First-principles data

With r2SCAN, we obtain for CuAg2ZnGa in Imm2 a formation enthalpy of 0.00 eV atom⁻¹.

Calculations on ScTaO4 in I-4m2 with r2SCAN+D3(BJ)-ATM yield a formation enthalpy of -3.47 eV atom⁻¹.

Calculations on NbRe3 in P42/mmc with r2SCAN+SOC yield a formation enthalpy of -0.04 eV atom⁻¹.

With rev-vdW-DF2, we obtain for S6 Se4 Sn4 Ta1 in P3m1 a formation enthalpy of -0.52 eV atom⁻¹.

Experimentally, Cu1 Mo1 O4 (P-1) has a formation enthalpy of -225 kcal/mol (298 K). Calculations on Cu1 Mo1 O4 in C2/c with r2SCAN yield a formation enthalpy of -1.68 eV atom⁻¹.

With SCAN, we obtain for Ge3 Mg4 Sr1 in P4/mmm (remark: doubtful: it includes the strain energy of another functional's geometry) a formation enthalpy of -0.44 eV atom⁻¹.

With PET-OMat-S (machine-learned potential), we obtain for Br6 Tl1 V1 in F-43m a formation enthalpy of -0.85 eV atom⁻¹.

Calculations on CdGa4Sb4Se in R3m with PBEsol yield a formation enthalpy of -0.20 eV atom⁻¹.

With SevenNet-l3i5 (machine-learned potential), we obtain for F1 H2 K2 Rb1 in I4/mmm a formation enthalpy of -1.03 eV atom⁻¹.

Calculations on In3 Mg12 Pd1 in P4/mmm with r2SCAN yield a formation enthalpy of -0.16 eV atom⁻¹.

Calculations on Ta2V3Mn in R-3m with r2SCAN+rVV10 yield a formation enthalpy of -0.21 eV atom⁻¹.

With r2SCAN, we obtain for Au1 Ba2 Pt4 Sn3 in P-4m2 a formation enthalpy of -0.77 eV atom⁻¹.

With BEEF-vdW, we obtain for Zr5Ge3 in P63/mcm a formation enthalpy of -0.78 eV atom⁻¹.

Calculations on YCuInAl4 in P4/mmm with HSE06 (remark: doubtful: it includes the strain energy of another functional's geometry) yield a formation enthalpy of -0.27 eV atom⁻¹.

With r2SCAN, we obtain for Hf3 In1 N1 in Cmcm a formation enthalpy of -0.96 eV atom⁻¹.

Calculations on TiMoC2 in P63/mmc with r2SCAN yield a formation enthalpy of -0.62 eV atom⁻¹.